DFT results

Compound  Space group  Functional  Unit-cell volume (Z = 2) [Å³]  Volume per atom [Å³]
CrRh6Zn5  Cmmm  r²SCAN  319.7  13.32